DFT results

Task: estimate the r2SCAN meta-GGA result for Ba2S2Se2Zr (I4/mmm).
Answer: cell volume 426.2 Å³, number of atoms in the cell 14 and volume per atom 30.44 Å³